Computed values

formula  theory  remark  result
4H-SiC crystal grown in hydrogen (10^−1 bar, 2200 °C, anion share 1) with Al incorporated at 10^20.4 cm⁻³ and then heat-treated at 1200 °C  VASP (PBEsol with hybrid band edges)  hydrogen from H2 or its compound with the anion, whichever gives it the lower chemical potential  log₁₀ of the valence-band hole concentration in cm⁻³ 18.08; acceptor level measured from the valence-band edge 0.354 eV; μ − μ_sat 0.0354 eV
carbon-doped GaP with a dopant concentration of 10^17.75 cm⁻³, annealed at 500 °C after growth at 1000 °C, an anion share of 0 and a hydrogen pressure of 10^−2 bar  VASP (PBEsol)  -  log₁₀ of the valence-band hole concentration in cm⁻³ 17.68; acceptor level measured from the valence-band edge 0.0392 eV; log10 of the compensating charge density in cm⁻³ 12.58; μ − μ_sat 0.295 eV